## monoclinic Zn2Na2SiS5 (P21)
r²SCAN results
maximum thickness-extensional electromechanical coupling k_t²: 4.4 %
maximum longitudinal piezoelectric strain coefficient: 11.2 pC/N
piezoelectric coefficient e_33 along the direction of its maximum: 0.46 C/m²
largest thin-film transverse piezoelectric coefficient e31,f: 0.54 C/m²
piezoelectric voltage coefficient g_33 along the direction of its maximum: 142.1 mV m/N
largest ratio of the squared effective piezoelectric coefficient e31,f to the absolute permittivity: 4.0 GPa

## orthorhombic TiSc2O5 (Cmcm)
a symmetry test for piezoelectricity results
maximum thickness-extensional electromechanical coupling k_t²: 0.0 %
maximum longitudinal piezoelectric strain coefficient: 0.0 pC/N
magnitude of the longitudinal piezoelectric coefficient d_33 along c: 0.0 pC/N
piezoelectric coefficient e_33 along the direction of its maximum: 0.00 C/m²
largest thin-film transverse piezoelectric coefficient e31,f: 0.00 C/m²
piezoelectric voltage coefficient g_33 along the direction of its maximum: 0.0 mV m/N